Computed values

Compound, Symmetry, System, Functional, Remark, Result
triclinic BiTaO₄, -, "Ir_Ta (site 1 of 2), 1 in 4", r2SCAN+rVV10, -, M_tot per cell 2 μB; largest atomic spin magnetic moment 0.814 μB
Ti₆Si₂B, P-62m, -, DFT (r2SCAN), -, rate of change of the top mode's frequency with pressure 4.9 cm-1/GPa; γ_i of the highest-frequency mode 1.27; minimum of −∂ln ω_i/∂ln V over modes with ω_i ≥ 50 cm-1 0.74; bulk modulus 157 GPa
CoPtO2, R-3m, -, r2SCAN+U, -, λ at the reflectance dip 570 nm; R at the reflectance dip 35 %
Zr₁₂In₂BiSb, Fm-3, -, DFT-PBEsol, -, formation energy -0.33 eV per atom
CaRh2P2, I4/mmm, -, DFT (r2SCAN), -, √⟨u_c²⟩ of Ca at 298 K 0.074 Å; 298 K rms displacement ⟨u_⊥c²⟩^(1/2) of calcium atoms 0.079 Å; √⟨u_c²⟩ of Rh at 298 K 0.077 Å; 298 K rms displacement ⟨u_⊥c²⟩^(1/2) of rhodium atoms 0.065 Å; √⟨u_c²⟩ of P at 298 K 0.069 Å; 298 K rms displacement ⟨u_⊥c²⟩^(1/2) of phosphorus atoms 0.068 Å
SrPbHf2O6, Imm2, -, DFT (r2SCAN), -, first-neighbor distance r(Hf–O) 2.08 Å; first-neighbor distance r(Sr–O) 2.50 Å; first-neighbor distance r(Pb–O) 2.59 Å
Al3InSb2Bi2, Fmm2, -, DFT-PBEsol, -, mean atomic volume 31.8 Å³/atom
Fe₅Ni₇, Cmmm, -, DFT (r2SCAN), -, formation energy -0.04 eV per atom
PtNi2, Cmcm, "(010) surface, 11.0 Å film", r2SCAN+rVV10, -, net magnetization 0.71 Bohr magnetons per atom
MgGe(PO₄)₂, C2/m, at 300 K, DFT (r2SCAN), -, "median speed of the phonons responsible for heat conduction along the easiest heat-flow direction 3.6 km/s; median τ_ph (heat carriers, highest-κ direction) 5.3 ps"
Ca₂Bi, P4/nmm, -, r2SCAN+rVV10, -, N(E_F) including spin-orbit coupling 0.12 per eV per atom
TiVSi, P4/nmm, +2% uniaxial strain along [100], DFT-PBEsol, -, lowest zone-centre optic mode frequency (negative when imaginary) 163.2 1/cm
MoOCl3, P21/c, -, r2SCAN+U+rVV10, -, mean on-site interatomic force constant (IFC) for Mo 538 N/m; mean on-site interatomic force constant (IFC) for O 322 N/m; mean on-site interatomic force constant (IFC) for Cl 102 N/m
CaIn₂O₄, P2₁/m, -, r2SCAN+D4, -, conduction-band effective mass 0.33 m_0
PtGe₂, Pnnm, at 300 K, DFT (r2SCAN), -, percentage ratio of third-order to harmonic forces under classical thermal sampling 20; percentage of the inverse lifetime of heat-carrying phonons due to four-phonon collisions 6; percentage of κ_lat carried by phonon coherences 1
BaBiO₂I, Cmcm, p-type carriers, r2SCAN + spin-orbit coupling, -, peak relaxation-time-normalized power factor at 300 K 8.2 ×10¹⁰ W/(m K² s); peak relaxation-time-normalized power factor at 600 K 14 ×10¹⁰ W/(m K² s); peak relaxation-time-normalized power factor at 900 K 23 ×10¹⁰ W/(m K² s)
Pt₉CuIn₂, P4/mmm, -, DFT (r2SCAN), -, formation energy -0.31 eV per atom
ZnPtAl5, P4/mmm, on the lattice of MgPtAl5, r2SCAN-L, -, electronic density of states near the Fermi level (within about 0.2 eV) 0.376 states/eV per atom
Fe2Rh3Pd3, Pmmm, -, r2SCAN + spin-orbit coupling, -, total spin magnetisation (μ₀M_spin) 1.01 T
Na₂NbOF₅, Cm, -, r2SCAN shifted to the HSE06 gap, -, "threshold energy for direct absorption of 1 per micrometer 6.37 eV; calculated absorption threshold measured from the band-gap energy 0.06 eV; threshold energy for direct absorption of 10 per micrometer 7.40 eV; α_direct at λ = 589 nm 0.00 per μm; ideal solar cell efficiency η (thickness L = 0.5 μm, direct absorption) 0.0 %"
Sr₄Mg₃Zn₂, C2/m, -, DFT (r2SCAN), -, interband part of Im ε(ω) at a photon energy of 0.5 eV 96; interband part of Im ε(ω) at a photon energy of 0.75 eV 53; interband part of Im ε(ω) at a photon energy of 1 eV 33; interband part of Im ε(ω) at a photon energy of 1.25 eV 21; interband part of Im ε(ω) at a photon energy of 1.5 eV 14; interband part of Im ε(ω) at a photon energy of 2 eV 8.5
Y₈GeP₃Se₄, R-3m, -, DFT (r2SCAN), -, interband part of Im ε(ω) at a photon energy of 3 eV 6.9; interband part of Im ε(ω) at a photon energy of 5 eV 7.3
AsSeCl, C2/m, -, optB88-vdW, -, lowest zone-centre optic mode frequency (negative when imaginary) 63.25 1/cm
C₁₀H₄Sb₂S₂, P2₁/c, -, r2SCAN+D3(BJ), -, mass density 2.910 g/cm³; nearest-neighbor distance averaged over all atoms 1.373 Å; lattice parameter a 3.402 Å; lattice constant b 9.061 Å; c lattice constant 16.13 Å; β (conventional cell) 97.67 deg
CdSn3Se4, R-3m, "(10-10) surface, 3.6 Å film", hybrid DFT (HSE06), -, "calculated direct gap E_g,dir 0.757 eV"
zinc-blende ZnS, -, "Asᵢ migration, singly positive", RPA+ on r2SCAN's orbitals, this method missed its lab check, ΔE_m for three-dimensional migration 0.86 eV
Ca₇Cu₈NiO₁₆, Fmm2, -, hybrid DFT (HSE06), -, calculated bandgap 2.47 eV
MgTiN₂, Pnma, -, DFT (r2SCAN), -, c_v at 298 K 0.699 J/g·K
NiAl(110) on NiSi(111) (MnP structure), -, -, r2SCAN+rVV10, -, W_sep 3.04 J m⁻²; work of adhesion W_ad (at most 2γ_metal) 3.04 J m⁻²; contact angle 59 deg; interfacial distance 1.61 Å
In3TeIS, P3m1, -, DFT (r2SCAN), -, mean atomic volume 31.1 Å³/atom
SrGdCuSe₂S, Cmcm, -, DFT (r2SCAN), -, energy above the hull (EAH) 0.0 meV per atom; E_coh 4.79 eV per atom; mass density 5.84 g/cm³
cubic BaZrO₃, Pm-3m, "Si_O, 8.33% Si", GW (G0W0@r2SCAN), -, calculated HOMO-LUMO energy gap ΔE_HL 1.605 eV